DFT results

C7H7BF3KO in Pca21
functional: r²SCAN+rVV10
K 3p orbital occupancy per atom: 6.0
centre of gravity of the occupied K 3p states with respect to the top of the valence band: -12.19 eV
H 1s orbital occupancy per atom: 0.7
centre of gravity of the occupied H 1s states with respect to the top of the valence band: -5.28 eV
B 2p orbital occupancy per atom: 1.0
centre of gravity of the occupied B 2p states with respect to the top of the valence band: -6.25 eV